Simulation summary

tetragonal Hf2GaBi3 (P-4m2) (at 3 GPa) was studied in vdW-DF3-opt1, where its average volume per atom equals 23 Å3/atom.